Computed values

PtTe (R-3m), dilute Al solute | r2SCAN+rVV10 (remark: it replaces Te; with a chemical potential of -0.73 eV for the replaced atom) | heat of solution from its element: -0.80 eV
tetragonal Ni$_{3}$Fe (I4/mmm, #139), dilute solid solution of copper | r2SCAN meta-GGA (remark: it replaces Ni; with a chemical potential of -0.05 eV for the replaced atom) | heat of solution from its element: 0.13 eV
Hf2PdSb3 (P-4m2), dilute Al solute | r2SCAN meta-GGA (remark: it replaces Pd; with a chemical potential of -1.09 eV for the replaced atom) | heat of solution from its element: -1.01 eV
NbPd2 (Immm), dilute Ir solute | r2SCAN meta-GGA (remark: it replaces Pd; with a chemical potential of -0.63 eV for the replaced atom) | heat of solution from its element: -0.69 eV
C49 titanium disilicide (Cmcm, #63), dilute solid solution of arsenic | r2SCAN meta-GGA (remark: it replaces Si; with a chemical potential of -0.05 eV for the replaced atom) | heat of solution from its element: 0.46 eV
cubic manganese (P4$_{1}$32, #213), dilute solid solution of strontium | r2SCAN meta-GGA (remark: it replaces Mn) | heat of solution from its element: 2.93 eV | change of volume: 25.2 Å³ per solute atom
hexagonal SnMn$_{3}$ (P6$_{3}$/mmc, #194), dilute solid solution of barium | r2SCAN meta-GGA (remark: it replaces Mn; with a chemical potential of 0.0 eV for the replaced atom) | heat of solution from its element: 2.84 eV
tetragonal Rh$_{5}$CoMg$_{2}$B$_{2}$ (P4/mbm, #127), dilute solid solution of manganese | r2SCAN meta-GGA (remark: it replaces Co; with a chemical potential of -0.5 eV for the replaced atom) | heat of solution from its element: -1.33 eV
C54 titanium digermanide (Fddd, #70), dilute solid solution of ruthenium | r2SCAN meta-GGA (remark: it replaces Ti; with a chemical potential of -1.33 eV for the replaced atom) | heat of solution from its element: 0.06 eV
monoclinic Pt$_{3}$NiSi$_{4}$ (P2$_{1}$/m, #11), dilute B dopant on a Si site | r2SCAN meta-GGA (remark: with a chemical potential of -0.37 eV for the replaced atom) | heat of solution from its element: 0.84 eV
Mn5Si3-type Zr5Si3 (P63/mcm), dilute Bi solute | r2SCAN meta-GGA (remark: it replaces Si; with a chemical potential of -1.84 eV for the replaced atom) | heat of solution from its element: -0.37 eV
V2GaC (P63/mmc), dilute Cu solute | r2SCAN meta-GGA (remark: it replaces Ga; with a chemical potential of -0.66 eV for the replaced atom) | heat of solution from its element: 0.24 eV
cubic AlAg$_{2}$Sc (Fm$\bar{3}$m, #225), dilute solid solution of magnesium | r2SCAN meta-GGA (remark: it replaces Al; with a chemical potential of -0.43 eV for the replaced atom) | heat of solution from its element: -0.09 eV
orthorhombic Al$_{2}$Sr$_{3}$Ge$_{2}$ (Immm, #71), dilute solid solution of phosphorus | r2SCAN meta-GGA (remark: it replaces Ge; with a chemical potential of -1.37 eV for the replaced atom) | heat of solution from its element: -1.97 eV
TiV3N4 (Pm-3m), dilute Ir solute | r2SCAN meta-GGA (remark: it replaces V; with a chemical potential of -1.68 eV for the replaced atom) | heat of solution from its element: 3.45 eV
C15 Co$_{2}$Ti (Fd$\bar{3}$m, #227), dilute solid solution of manganese | r2SCAN meta-GGA (remark: it replaces Ti; with a chemical potential of -0.82 eV for the replaced atom) | heat of solution from its element: -0.85 eV
ThCr2Si2-type Co$_{2}$SrSi$_{2}$, dilute solid solution of arsenic | r2SCAN meta-GGA (remark: it replaces Si; with a chemical potential of -1.01 eV for the replaced atom) | heat of solution from its element: -1.34 eV
orthorhombic AlZr$_{3}$N (Cmcm, #63), dilute solid solution of iron | r2SCAN meta-GGA (remark: it replaces Al; with a chemical potential of -1.34 eV for the replaced atom) | heat of solution from its element: 0.24 eV
cubic InCe$_{3}$ (Pm$\bar{3}$m, #221), dilute solid solution of aluminum | r2SCAN meta-GGA (remark: it replaces In; with a chemical potential of -1.36 eV for the replaced atom) | heat of solution from its element: -0.85 eV
InZr$_{2}$N MAX phase, dilute solid solution of titanium | r2SCAN meta-GGA (remark: it replaces Zr; with a chemical potential of -0.75 eV for the replaced atom) | heat of solution from its element: -0.47 eV
orthorhombic Ni$_{2}$BaSi (Pmmn, #59), dilute solid solution of chromium | r2SCAN meta-GGA (remark: it replaces Si; with a chemical potential of -1.82 eV for the replaced atom) | heat of solution from its element: 0.90 eV
Hf5Te4 (I4/m), dilute Ga solute | r2SCAN meta-GGA (remark: it replaces Te; with a chemical potential of -1.36 eV for the replaced atom) | heat of solution from its element: 0.32 eV
WC-type tantalum nitride, dilute solid solution of zinc | r2SCAN meta-GGA (remark: it replaces Ta; with a chemical potential of -1.59 eV for the replaced atom) | heat of solution from its element: 2.74 eV
rocksalt titanium carbide, dilute solid solution of zinc | r2SCAN meta-GGA (remark: it replaces C; with a chemical potential of -0.93 eV for the replaced atom) | heat of solution from its element: 2.63 eV
V2AlC MAX phase (P63/mmc), dilute Ru solute | r2SCAN meta-GGA (remark: it replaces Al; with a chemical potential of -0.67 eV for the replaced atom) | heat of solution from its element: 0.05 eV
L10 MnIr (P4/mmm), dilute Co solute | r2SCAN meta-GGA (remark: it replaces Ir; with a chemical potential of -0.66 eV for the replaced atom) | heat of solution from its element: 0.07 eV
Al (Fm-3m), dilute Rh solute | r2SCAN meta-GGA (remark: it replaces Al) | heat of solution from its element: -2.15 eV | heat of solution at saturation: 0.70 eV | change of volume: -6.9 Å³ per solute atom | strongest binding with a neighbouring vacancy: 0.00 eV